First-principles data

PBEsol with spin–orbit coupling predicts that Sc$_4$AsTe$_3$ in Cmmm has a resistivity ρ$_a$ at T = 300 K of 53 μΩ·cm, a b-axis resistivity at 300 K of 38 μΩ·cm and a ρ$_c$(300 K) of 34 μΩ·cm.
r2SCAN meta-GGA predicts that BaSn2O3 in C2/c (+1.5% shear strain between [001] and [010]) has a minimum optical phonon frequency ω$_{min}$ at the Γ point (imaginary modes negative) of 35.05 cm⁻¹, an average electronic part of the relative permittivity of 5.400 and a directionally averaged long-wavelength refractive index of 2.324.
r2SCAN with HSE06 band edges predicts that zirconium on the lanthanum site (ZrLa) in La$_2$Si$_2$O$_7$ in C2/m (Δμ at the growth limit of lowest defect ΔH$_f$) (remark: further charges may be stable) has a formation energy at the VBM for charge state +1 of -3.58 eV and a formation energy at the VBM for charge state 0 of 1.63 eV.
HSE06 hybrid DFT gives a (100)-oriented surface of Ag$_8$Sn$_3$ in C2/m (13.6 Å slab) (remark: doubtful: it includes the strain energy of another functional's geometry) a surface energy of 0.75 J/m^2.
r2SCAN meta-GGA predicts that 2H-CuScO$_2$ (at 600 kelvin) has an ω at 50% κ$_{ph}$ accumulation of 71 cm⁻¹ and an ω at 90% κ$_{ph}$ accumulation of 266 cm⁻¹.
r2SCAN meta-GGA predicts that Ca$_2$InGaN$_2$ in P4mm (remark: metallic, and in good metals electrons carry most of the heat) has a bulk-to-shear modulus ratio of 1.49, a speed of longitudinal sound waves of 5.66 km s⁻¹, a v$_t$ of 3.37 km s⁻¹, an average speed of sound of 3.73 km s⁻¹, a Debye temperature of 432 K and a κ$_{ph}$,min of 1.0 W/(m K).
r2SCANh gives Mg16Zn8PoSe15S8 in P1 a theoretical bandgap energy of 3.42 eV.
r2SCAN meta-GGA predicts that LaBiO$_2$Te in I4mm has an atomic volume of 21.3 Å³/atom.